CoAg3Al3 [R3m]; PET-OMat-S (machine-learned potential); unit-cell volume (hexagonal axes, 21 atoms): 334.5 Å³
ScZrRh2 [Fm-3m]; LDA; unit-cell volume: 261.0 Å³; number of formula units Z: 4; volume per atom: 16.31 Å³
Pb2ZrSnO6 [Pmm2]; PBEsol; unit-cell volume (Z = 1): 139.9 Å³; volume per atom: 13.99 Å³
YRh2GaGe [P4/nmm, tetragonal]; r2SCAN; unit-cell volume (Z = 2): 175.2 Å³
OsAu5 [Cmmm, orthorhombic]; MACE-MPA-0 (machine-learned potential); unit-cell volume (12 atoms): 208.5 Å³
Pd2Pt2Cu [Immm]; r2SCAN; unit-cell volume (10 atoms): 144.6 Å³
CsGeTaS5 [P-1, triclinic]; PBEsol; unit-cell volume (Z = 2): 415.7 Å³
TaTiCo6 [P4/mmm, tetragonal]; r2SCAN; unit-cell volume (8 atoms): 91.09 Å³; volume per atom: 11.39 Å³
PtCu2 [P-3m1, trigonal]; EAM (force field); unit-cell volume (3 atoms): 37.34 Å³
NaMoF6 [Fm-3m, cubic]; PBEsol; unit-cell volume: 581.1 Å³; number of atoms in the cell: 32
BaMg2AgIn [I4mm, tetragonal]; PET-OMat-S (machine-learned potential); unit-cell volume (10 atoms): 289.0 Å³
LaNiGa3 [I4mm, tetragonal]; optB88-vdW; unit-cell volume (Z = 2): 192.8 Å³
ordered Hg0.75Zn0.25Se0.5Te0.5 [Amm2, orthorhombic]; r2SCAN; unit-cell volume: 490.2 Å³; number of atoms in the cell: 16; volume per atom: 30.64 Å³
HfTiWN3 [P3m1]; PBE; unit-cell volume: 62.59 Å³; number of formula units Z: 1
PdS6Cl2 [Cmce, orthorhombic]; vdW-DF3-opt2; unit-cell volume (36 atoms): 816.5 Å³
SiGe [P4322, tetragonal]; GFN1-xTB (tight binding); unit-cell volume: 184.8 Å³; number of formula units Z: 4